Calculations on LaGaTe2 (R-3m) with r²SCANh yield a volume per atom of 34.9 Å3/atom.
With r²SCAN+rVV10, we obtain for TlBi2CuS4 (Cmcm) an average QTAIM atomic volume of Tl of 29.2 Å^3, an average QTAIM atomic volume of Bi of 21.6 Å^3, an average QTAIM atomic volume of Cu of 13.4 Å^3 and an average QTAIM atomic volume of S of 26.7 Å^3.
With DFT-HSE06, we obtain for RbNa2UBr6 (R3, rhombohedral) a calculated band-gap energy of 3.14 eV.
Calculations on amorphous Al2O3 with a HfPb overlayer with r²SCAN with HSE06 band edges (remark: a learned potential made the glass; doubtful) yield a hole Schottky barrier of 4.25 eV.